Calculated properties

YCa$_{2}$SbO$_{6}$ [R$\bar{3}$, no. 148] by r2SCAN → constant-volume heat capacity (Cv, 50 K) 29 J/(mol K), constant-volume heat capacity (Cv, 100 K) 85 J/(mol K), constant-volume heat capacity (Cv, 200 K) 160 J/(mol K), constant-volume heat capacity (Cv, 298 K) 197 J/(mol K), constant-volume heat capacity (Cv, 600 K) 233 J/(mol K), constant-volume heat capacity (Cv, 1000 K) 243 J/(mol K)
La$_{3}$SiN$_{4}$F [Pnma, no. 62] by r2SCAN → constant-volume heat capacity (Cv, 50 K) 38.7 J/(mol K), constant-volume heat capacity (Cv, 100 K) 92.7 J/(mol K), constant-volume heat capacity (Cv, 200 K) 148.5 J/(mol K), constant-volume heat capacity (Cv, 298 K) 177.3 J/(mol K), constant-volume heat capacity (Cv, 600 K) 208.8 J/(mol K), constant-volume heat capacity (Cv, 1000 K) 218.7 J/(mol K)
ZrGeTeSe$_{3}$ [Cmc2$_{1}$, no. 36] by r²SCAN+rVV10 → constant-volume heat capacity (Cv, 50 K) 51.6 J/(mol K), constant-volume heat capacity (Cv, 100 K) 102.6 J/(mol K), constant-volume heat capacity (Cv, 200 K) 134.4 J/(mol K), constant-volume heat capacity (Cv, 298 K) 142.2 J/(mol K), constant-volume heat capacity (Cv, 600 K) 147.6 J/(mol K), constant-volume heat capacity (Cv, 1000 K) 148.8 J/(mol K)
URb$_{2}$Si$_{4}$O$_{12}$ [P$\bar{1}$, no. 2] by r2SCAN → constant-volume heat capacity (Cv, 50 K) 86 J/(mol K), constant-volume heat capacity (Cv, 100 K) 160 J/(mol K), constant-volume heat capacity (Cv, 200 K) 260 J/(mol K), constant-volume heat capacity (Cv, 298 K) 323 J/(mol K), constant-volume heat capacity (Cv, 600 K) 414 J/(mol K), constant-volume heat capacity (Cv, 1000 K) 450 J/(mol K)
CaPdC$_{2}$O$_{6}$ [R$\bar{3}$, no. 148] by r2SCAN → constant-volume heat capacity (Cv, 50 K) 28 J/(mol K), constant-volume heat capacity (Cv, 100 K) 76 J/(mol K), constant-volume heat capacity (Cv, 200 K) 129 J/(mol K), constant-volume heat capacity (Cv, 298 K) 158 J/(mol K), constant-volume heat capacity (Cv, 600 K) 207 J/(mol K), constant-volume heat capacity (Cv, 1000 K) 231 J/(mol K)
KScH2As2O8 [C2/c] by r2SCAN → constant-volume heat capacity (Cv, 50 K) 50 J/(mol K), constant-volume heat capacity (Cv, 100 K) 111 J/(mol K), constant-volume heat capacity (Cv, 200 K) 186 J/(mol K), constant-volume heat capacity (Cv, 298 K) 232 J/(mol K), constant-volume heat capacity (Cv, 600 K) 294 J/(mol K), constant-volume heat capacity (Cv, 1000 K) 321 J/(mol K)
AuAg$_{3}$O$_{2}$ [R$\bar{3}$m, no. 166] by r2SCAN → constant-volume heat capacity (Cv, 50 K) 70.8 J/(mol K), constant-volume heat capacity (Cv, 100 K) 91.2 J/(mol K), constant-volume heat capacity (Cv, 200 K) 115.2 J/(mol K), constant-volume heat capacity (Cv, 298 K) 129.0 J/(mol K), constant-volume heat capacity (Cv, 600 K) 143.4 J/(mol K), constant-volume heat capacity (Cv, 1000 K) 147.6 J/(mol K)
Mg(ClO4)2 [P21/c] by r2SCAN → constant-volume heat capacity (Cv, 50 K) 41 J/(mol K), constant-volume heat capacity (Cv, 100 K) 84 J/(mol K), constant-volume heat capacity (Cv, 200 K) 136 J/(mol K), constant-volume heat capacity (Cv, 298 K) 173 J/(mol K), constant-volume heat capacity (Cv, 600 K) 232 J/(mol K), constant-volume heat capacity (Cv, 1000 K) 256 J/(mol K)
MnNaAs [P4/nmm, no. 129] by r2SCAN → constant-volume heat capacity (Cv, 50 K) 21.3 J/(mol K), constant-volume heat capacity (Cv, 100 K) 49.8 J/(mol K), constant-volume heat capacity (Cv, 200 K) 66.9 J/(mol K), constant-volume heat capacity (Cv, 298 K) 71.1 J/(mol K), constant-volume heat capacity (Cv, 600 K) 73.8 J/(mol K), constant-volume heat capacity (Cv, 1000 K) 74.4 J/(mol K)
potassium calcium trifluoride (KCaF3) [Pnma, no. 62] by r2SCAN → constant-volume heat capacity (Cv, 50 K) 31.5 J/(mol K), constant-volume heat capacity (Cv, 100 K) 67.5 J/(mol K), constant-volume heat capacity (Cv, 200 K) 101.0 J/(mol K), constant-volume heat capacity (Cv, 298 K) 112.5 J/(mol K), constant-volume heat capacity (Cv, 600 K) 121.5 J/(mol K), constant-volume heat capacity (Cv, 1000 K) 123.5 J/(mol K)
GaMg$_{2}$PN$_{4}$ [Pmn2$_{1}$, no. 31] by r2SCAN → constant-volume heat capacity (Cv, 50 K) 8.0 J/(mol K), constant-volume heat capacity (Cv, 100 K) 35.2 J/(mol K), constant-volume heat capacity (Cv, 200 K) 90.4 J/(mol K), constant-volume heat capacity (Cv, 298 K) 128.0 J/(mol K), constant-volume heat capacity (Cv, 600 K) 174.4 J/(mol K), constant-volume heat capacity (Cv, 1000 K) 189.6 J/(mol K)
NdRbO$_{2}$ [R$\bar{3}$m, no. 166] by r2SCAN → constant-volume heat capacity (Cv, 50 K) 26.0 J/(mol K), constant-volume heat capacity (Cv, 100 K) 51.6 J/(mol K), constant-volume heat capacity (Cv, 200 K) 78.8 J/(mol K), constant-volume heat capacity (Cv, 298 K) 88.8 J/(mol K), constant-volume heat capacity (Cv, 600 K) 96.8 J/(mol K), constant-volume heat capacity (Cv, 1000 K) 98.8 J/(mol K)